First-principles data

C7H16AgB11N4 (P-1) / r²SCAN+rVV10 / mh at 17° to [100]: 14 m_0 / mh at 9° to [001]: 48 m_0